Compound; Symmetry; Functional; Remark; Result
CsTlZrBr6; R3; r2SCAN+rVV10; -; unit cell volume (hexagonal axes, Z = 3) 898.4 Å³
tetragonal In₄SbSe₃; #139; GGA-PBEsol; -; unit cell volume (Z = 2) 402.3 Å³
monoclinic AuKBr₃; #12; GGA-PBEsol; -; "unit cell volume 626.8 Å³; number of formula units Z 4"
orthorhombic Mn₃Sb; #63; r²SCAN; -; unit cell volume (Z = 4) 291.3 Å³
rhombohedral Al₇P₃Bi₂Sb₂; #160; r²SCAN; -; unit cell volume (hexagonal axes, 42 atoms) 1095 Å³
2H-AlP; -; GGA-PBEsol; -; unit cell volume (4 atoms) 82.13 Å³
HfMn3Fe3Si6; P2; PET-OMat-S (machine-learned potential); not the ground state; "unit cell volume 163.0 Å³; number of formula units Z 1"
Si2Se3; Pnma; r2SCAN+rVV10; -; unit cell volume (20 atoms) 453.2 Å³